Calculated properties

PdAu5Zn2 in Pbam / DFT (r2SCAN) / ρ × λ (worst axis): 14.8 ×10⁻¹⁶ Ω m²
tetragonal CuBSe2(101) covered by orthorhombic germanium monosulfide (001) / r2SCAN+rVV10 / work of separation per unit area: 0.51 J m⁻² / d_min (film–substrate): 2.23 angstrom / interface dipole potential step ΔV: -0.01 eV
rhombohedral Sc2CuAl3 in R-3m, No. 166 / DFT (r2SCAN) / enthalpy of formation: -0.52 eV per atom
orthorhombic ScMgIn2 in Cmcm, No. 63 / DFT (r2SCAN) / ħω_p: 4.11 eV / RMS Fermi velocity: 6.52 ×10⁵ m/s / ρ0λ product: 20.1 ×10⁻¹⁶ Ω m² / minimum unscreened plasma frequency: 3.82 eV / ħω_p (max): 4.32 eV / ρλ product along the best axis: 19.3 ×10⁻¹⁶ Ω m²